DFT results

hybrid DFT (HSE06) gives orthorhombic O10Po2Ti3 [Pbcn] a heat of formation of -2.27 eV per atom.

DFT (r2SCAN) gives orthorhombic B6W [Pmm2] a heat of formation of -0.06 eV per atom.

DFT (r2SCAN) gives orthorhombic MnNi6Rh5 [Immm] a heat of formation of -0.03 eV per atom.

DFT (LDA) gives Sr2GeO4 [I4/mmm] (remark: doubtful: it includes the strain energy of another functional's geometry) a heat of formation of -2.82 eV per atom.

DFT (r2SCAN) gives FePtSb4 [P2/m] a heat of formation of -0.22 eV per atom.

r2SCAN+U+rVV10 predicts that trigonal Cl6KNaW [P-31c] has a heat of formation of -1.55 eV per atom.

r2SCAN+D3(BJ) gives MgCdZn2Te4 [I-42m] (remark: doubtful: it includes the strain energy of another functional's geometry) a heat of formation of -0.64 eV per atom.

DFT (r2SCAN) predicts that tetragonal AgInSn5 [P4/mmm] has a heat of formation of 0.21 eV per atom.